DFT results

DFT-r2SCAN predicts that monoclinic RbRh(PO4)2 (C2/m, no. 12) has a theoretical Eg of 0.31 eV.

MACE-MPA-0 (machine-learned potential) predicts that tetragonal NaCdPO4 (I-4, no. 82) has an incompressibility of 48 GPa.

DFT-HSE06 gives MgSn2O5 (P-1) a theoretical minimum direct band gap of 3.91 eV, a theoretical density of 6.01 g/cm³ and a ΔE vs. competing phases of 37 meV per atom.

DFT-r2SCAN predicts that a self-localized hole in monoclinic TiSi2O6 (C2/c, no. 15) has a polaron binding energy of 0.72 eV, an energy level above the valence band maximum of 2.20 eV, a distortion energy E_dist of 1.48 eV and a hopping barrier of 0.22 eV.

DFT-r2SCAN predicts that the (11-22) surface plane of hexagonal Nb2PdAl3 (P6_3/mmc, no. 194) has a specific surface energy of 2.32 J/m².

Measurements on CrPt3 (Pm-3m) find an ordered moment of 2.22 μB (for Cr, 300 K, ordered alloy). DFT-r2SCAN gives L12 CrPt3 (Pm-3m) a density of states within about 0.4 eV of the Fermi energy of 1.091 states/eV per atom, a spin polarization near the Fermi level of 49.55 %, a highest spin magnetic moment among all atomic sites of 3.180 μB and a mL (most magnetic element) of 0.154 μB.

r²SCAN+U gives monoclinic Ag2Cu2AsO6 (C2/m, no. 12) a main component Vzz of the EFG tensor at As of 1.50 ×10²¹ V/m², a quadrupole asymmetry parameter for arsenic of 0.66, an absolute value of the nuclear quadrupole coupling constant of arsenic of 11.3 MHz and a highest nuclear quadrupole resonance frequency of arsenic of 6.05 MHz.

r²SCAN+rVV10 gives tetragonal LaScIr (P4/nmm, no. 129) a theoretical density of 8.86 g/cm³, a ΔE vs. competing phases of 15 meV per atom, an atomization energy per atom of 6.08 eV/atom and an electronic DOS g(EF) of 1.06 per eV per atom.

DFT-HSE06 predicts that Ti8MoRh23 (P4/mmm) has a density of states within about 0.4 eV of the Fermi energy of 0.548 states/eV per atom.

r²SCAN+rVV10 gives the (11-23) surface of Mg2Be17 (R-3m) a specific surface energy of 1.99 J/m².

DFT-r2SCAN predicts that orthorhombic Ru2AuAl3 (Cmmm, no. 65) has an unscreened Drude plasma energy of 4.20 eV, a lowest unscreened intraband plasma energy over electric-field directions of 3.86 eV, a solar absorptance of an opaque sample of 50 %, a luminous transmittance of a 10 nm thick film of 27 % and an average imaginary part of the interband relative permittivity (800–2500 nm) of 19.

PET-OMat-S (machine-learned potential) predicts that a neutral Mg-on-Au antisite (site 1 of 2) in MgNiAu6 (P4/mmm) (32-atom cell, from the pure elements) has a formation energy E_f of -1.02 eV.

r²SCAN+rVV10 predicts that orthorhombic MgSb3 (Pmm2, no. 25) has a plasma frequency of 4.59 eV, an rms Fermi velocity ⟨v_F²⟩^(1/2) of 8.61 ×10⁵ m/s, a resistivity–mean free path product (ρλ) of 22.9 ×10⁻¹⁶ Ω m², a lowest free-carrier plasma energy of 2.39 eV, a max. plasma freq. of 5.79 eV and a ρλ product along the best axis of 17.0 ×10⁻¹⁶ Ω m².

r²SCAN+rVV10 gives monoclinic C8H10Cl2MnN4O2 (C2/c, no. 15) a Bader partial charge averaged over Mn sites of 1.47 e, a Bader partial charge averaged over C sites of 0.59 e, a Bader partial charge averaged over O sites of -1.22 e, a Bader partial charge averaged over N sites of -1.34 e, a Bader partial charge averaged over H sites of 0.31 e and a Bader partial charge averaged over Cl sites of -0.75 e.

In the lab, HgCl (I4/mmm) shows a refractive index of 2.66 (tetragonal, at 589 nm, higher of two listed values) and a size of the birefringence of 0.65 (calomel, body-centred tetragonal, single crystal, positive sign). r²SCAN+rVV10 shifted to the HSE06 gap predicts that HgCl (I4/mmm) has a n(0) of 2.23, an ε∞ of 4.97, a 589 nm refractive index of 2.34, a birefringence in the long-wavelength limit of 0.518, a refractive-index anisotropy at 589 nm of 0.636 and an Abbe number Vd of 14.

HSEsol predicts that tetragonal ordered Ga0.75Al0.25As (I-42m, no. 121) has a volume per atom of 22.3 Å^3/atom.